Computed values

## Na2SnTeO6 (#163)
r2SCAN results
valence-band separation E_v1 − E_v2: 0.00 eV

## MgGa2Se2S2 (R-3m), F on Se's site
HSE06 results
(+1/−1) level relative to the valence band maximum: 1.59 eV
(+1/−1) level's depth below the conduction band minimum: 0.79 eV

## SrBi6V4O20 (#2), electrons
HSE06 + spin-orbit coupling results
remark: The electrons are so heavy that they may hop rather than move in bands, which the calculation assumes
Seebeck coefficient S at T = 900 K and doping concentration 1e+18 cm⁻³: -772 μV K⁻¹
Seebeck coefficient S at T = 900 K and doping concentration 1e+19 cm⁻³: -574 μV K⁻¹
Seebeck coefficient S at T = 900 K and doping concentration 1e+20 cm⁻³: -375 μV K⁻¹
Seebeck coefficient S at T = 900 K and doping concentration 1e+21 cm⁻³: -175 μV K⁻¹

## Mg2CoNb2O8 (C2/c)
r²SCAN+U results
pressure shift rate of the highest-frequency vibrational mode: 3.7 cm-1/GPa
mode Grüneisen parameter γ(ω_max): 0.65
lowest mode Grüneisen parameter γ_i, excluding modes below 50 cm-1: 0.15
incompressibility: 151 GPa

## Sc2SbTe (#194), 121Sb Mössbauer spectrum
r²SCAN+rVV10 results
Sb isomer shift δ (vs. InSb): 1.57 mm/s
eQV_zz(Sb): -1.33 mm/s
EFG V_zz (Sb): 3.04 ×10²¹ V/m²
antimony electric field gradient (EFG) asymmetry parameter: 0.00

## BiCo2GaO5 (#63)
HSE06+D3 results
cell volume per atom: 10.8 Å³/atom

## ferroelectric LiNbO3 (R3c), Sn substituting for Li, 1 in 8
HSE06 results
remark: doubtful: it includes the strain energy of another functional's geometry
substitution energy: 5.44 eV

## CaAgZn2 (#63)
r2SCAN results
remark: metallic, and in good metals electrons carry most of the heat
bulk/shear modulus ratio: 2.91
speed of longitudinal sound waves: 3.88 km s⁻¹
shear-wave speed c_s: 1.88 km s⁻¹
average elastic wave velocity v_m: 2.11 km s⁻¹
Debye characteristic temperature: 233 K
minimal lattice thermal conductivity (k_min): 0.58 W/(m·K)

## SnAs2 (#55), temperature: 300, bands: hse06, carriers: electrons, doping: 19
AMSET without the carriers' screening of phonons (r²SCAN's bands fitted to HSE06's, with spin-orbit coupling) results
S (AMSET, n_e = 10¹⁹ cm⁻³, T = 300 K): -164 μV K⁻¹

## spinel MnFe2O4, O 1s core level, reference: IrO2, in space group 136
r2SCAN results
core-level shift in the initial-state approximation: -1.41 eV

## YVO4 (#141)
WC results
computed bandgap: 2.86 eV
measured: optical gap = 4.0 eV (approximate absorption edge)

## YNiZn3 (#11)
PET-OMat-S (machine-learned potential) results
cell volume per atom: 17.2 Å³/atom

## Sc5Au2Sb (#140)
r2SCAN results
cell volume per atom: 21.9 Å³/atom

## MgCoIn5 (#123)
r2SCAN results
shear modulus: 14.7 GPa
E: 40.6 GPa
Poisson ratio: 0.38
calculated density: 7.13 g/cm3
bulk modulus under hydrostatic loading: 56.0 GPa
universal anisotropy index (5G_V/G_R + K_V/K_R − 6): 1.3

## NiGe(101)/Ge(111) interface with Te substituted for Ge, 1.79 x 10^14 cm^-2
r2SCAN results
remark: an idealized interface; this method failed its lab check
electron Schottky barrier height: 0.18 eV
Schottky barrier height to p-type material, φ_Bp: 0.18 eV

## Sr2GeSe2S2(110) surface (#40), outermost layer Se, subsurface S
r²SCAN+rVV10 results
surface energy σ: 0.53 J m-2